First-principles data

crystal & symmetry & method & cell volume (Z = 2) [Å³] \\
\hline
Pd$_{3}$Co$_{2}$Si$_{10}$ & I4/mmm, tetragonal & r²SCAN & 431.4 \\